Computed values

Crystal & Space group & Functional & Result \\
\hline
Y$_{2}$Pt$_{3}$AuGa$_{4}$ & P$\bar{4}$m2, tetragonal & r2SCAN & unit cell volume (Z = 1) 186.8 Å³; volume per atom 18.68 Å³ \\
AuSn$_{2}$ & Fm$\bar{3}$m, cubic & PET-MAD-S 1.6 (machine-learned potential) & unit cell volume 306.4 Å³; number of formula units Z 4; volume per atom 25.54 Å³ \\
NiZnSn2 & P-3m1 & PET-OMat-S (machine-learned potential) & unit cell volume (Z = 1) 78.87 Å³; volume per atom 19.72 Å³ \\
ScHI2 & R3m & r2SCAN+D4 & unit cell volume (hexagonal axes, Z = 3) 288.4 Å³; volume per atom 24.03 Å³ \\
In$_{2}$C$_{3}$Te$_{3}$ & P3m1, trigonal & r2SCAN+rVV10 & unit cell volume (16 atoms) 399.5 Å³ \\
Ba$_{3}$N & P6$_{3}$/mcm, hexagonal & r2SCAN+rVV10 & unit cell volume 358.2 Å³; number of formula units Z 2 \\
Co$_{3}$Pd$_{4}$ & C2/m, monoclinic & r2SCAN & unit cell volume (Z = 2) 189.3 Å³ \\
Sc$_{2}$SbS & Pnma, orthorhombic & r2SCAN & unit cell volume 354.8 Å³; number of formula units Z 4; volume per atom 22.17 Å³ \\
Ba2AgSb & Fm-3m & revPBE+D3(BJ) & unit cell volume (Z = 4) 546.1 Å³ \\
NaCl-type thallous bromide & - & PET-MAD-S 1.6 (machine-learned potential) & unit cell volume 297.6 Å³; number of formula units Z 4 \\
Sc$_{3}$TiGa$_{2}$Co$_{6}$ & Immm, orthorhombic & HSE06 & unit cell volume 316.1 Å³; number of atoms in the cell 24 \\
BaPd$_{2}$Bi$_{2}$ & P4/nmm, tetragonal & r2SCAN+rVV10 & unit cell volume 260.6 Å³; number of formula units Z 2; volume per atom 26.06 Å³ \\